First-principles data

1. tetragonal Hf1 O4 Sn1 in I4_1md: HSE06 electronic permittivity 4.00, refractive index 2.00, birefringence 0.105, reflectance below the gap 0.111, electronic polarisability 8.85 Å³ per formula unit
2. triclinic C6H12MnN8O4 in P-1: r²SCAN+rVV10 and HSE06 electronic permittivity 3.05, ionic permittivity 1.57, refractive index 1.75, birefringence 0.355, reflectance below the gap 0.074, electronic polarisability 28.7 Å³ per formula unit
3. langasite-type La3Zn3SbSi2O14: HSE06 electronic permittivity 3.40, refractive index 1.84, birefringence 0.007, reflectance below the gap 0.088, electronic polarisability 32.4 Å³ per formula unit
4. monoclinic Ba1 F10 Se2 in C2/c: HSE06 electronic permittivity 2.45, refractive index 1.57, birefringence 0.100, reflectance below the gap 0.049, electronic polarisability 14.1 Å³ per formula unit